formula, space group, theory, remark, result
hexagonal LiSrP, #187, PBEsol, -, cell volume (3 atoms) 65.38 Å³
hexagonal Tl3BO3, #176, r²SCAN, -, conventional cell volume (Z = 2) 281.0 Å³
orthorhombic ZrNbSi4, #38, PET-MAD-S 1.6 (machine-learned potential), -, unit cell volume 188.8 Å³; number of formula units Z 2; volume per atom 15.73 Å³
Ti2Pt2NiCuAl2, P-4m2, SevenNet-l3i5 (machine-learned potential), doubtful: it relaxed to a cell whose proportions differ from the given one's by over 8%, unit cell volume 115.3 Å³; number of atoms in the cell 8; volume per atom 14.41 Å³
tetragonal GeC, #136, r²SCAN, -, volume of the unit cell 100.2 Å³; number of formula units Z 4
Nd2Zr3N3, C2/m, r²SCAN, -, cell volume 282.9 Å³; number of formula units Z 2
C7H8S, P21/c, r2SCAN+rVV10, -, unit cell volume 608.6 Å³; number of formula units Z 4
trigonal CaMg2N2, #164, BLYP, -, conventional cell volume 67.95 Å³; number of atoms in the cell 5